Calculated properties

Q: What does r2SCAN give for BaZnF$_6$ (barium zinc fluoride) (R-3m)?
A: The occupation n_5p per Ba atom is 6.0, the occupied Ba 5p band center relative to the valence band maximum is -8.43 eV, the occupation n_3d per Zn atom is 9.5, the occupied Zn 3d band center relative to the valence band maximum is -5.73 eV, the occupation n_2p per F atom is 5.6 and the occupied F 2p band center relative to the valence band maximum is -1.55 eV.

Q: What does r2SCAN give for K2NaZnB5O10 (C2/c)?
A: The occupation n_2p per O atom is 5.0 and the occupied O 2p band center relative to the valence band maximum is -2.87 eV.